{"formula": "Sc2TeS2", "sg": "Immm", "xc": "r²SCAN+rVV10", "EFG V_zz (Sc) [×10²¹ V/m²]": 0.75, "η_Q(Sc)": 0.52, "magnitude of e²qQ/h at the Sc site [MHz]": 3.99, "highest-frequency Sc NQR line [MHz]": 0.832, "EFG V_zz (Te) [×10²¹ V/m²]": -8.59, "η_Q(Te)": 0.30}
{"formula": "PbBiO2At", "sg": "No. 107", "xc": "r²SCAN", "EFG V_zz (O) [×10²¹ V/m²]": 4.62, "η_Q(O)": 0.41, "magnitude of e²qQ/h at the O site [MHz]": 2.86, "highest-frequency O NQR line [MHz]": 0.831, "EFG V_zz (At) [×10²¹ V/m²]": 25.4, "η_Q(At)": 0.00}
{"formula": "KNaZnTe2", "sg": "No. 15", "xc": "r²SCAN+rVV10", "EFG V_zz (Te) [×10²¹ V/m²]": -16.4, "η_Q(Te)": 0.85}
{"formula": "Mg2Ga2Se4S", "sg": "P-3m1", "xc": "r²SCAN+rVV10", "EFG V_zz (Mg) [×10²¹ V/m²]": 0.074, "η_Q(Mg)": 0.00, "magnitude of e²qQ/h at the Mg site [MHz]": 0.357, "highest-frequency Mg NQR line [MHz]": 0.107, "EFG V_zz (Ga) [×10²¹ V/m²]": -6.21, "η_Q(Ga)": 0.00}
{"formula": "Cu3Ag", "sg": "No. 65", "xc": "r²SCAN", "EFG V_zz (Ag) [×10²¹ V/m²]": -0.42, "η_Q(Ag)": 0.93}
{"formula": "CsClO3", "sg": "R3m", "xc": "r²SCAN", "EFG V_zz (Cs) [×10²¹ V/m²]": 3.02, "η_Q(Cs)": 0.00, "magnitude of e²qQ/h at the Cs site [MHz]": 0.250, "highest-frequency Cs NQR line [MHz]": 0.054, "EFG V_zz (Cl) [×10²¹ V/m²]": -28.4, "η_Q(Cl)": 0.00}
{"formula": "LaCo2Zn3", "sg": "Pmma", "xc": "r²SCAN", "EFG V_zz (La) [×10²¹ V/m²]": 12.8, "η_Q(La)": 0.13, "magnitude of e²qQ/h at the La site [MHz]": 63.6, "highest-frequency La NQR line [MHz]": 13.6, "EFG V_zz (Co) [×10²¹ V/m²]": -3.36, "η_Q(Co)": 0.33}
{"formula": "Gd2YMg3Rh2Pd", "sg": "Amm2", "xc": "r²SCAN", "EFG V_zz (Rh) [×10²¹ V/m²]": 6.59, "η_Q(Rh)": 0.25, "EFG V_zz (Pd) [×10²¹ V/m²]": 2.51, "η_Q(Pd)": 0.53, "magnitude of e²qQ/h at the Pd site [MHz]": 40.0, "highest-frequency Pd NQR line [MHz]": 11.4}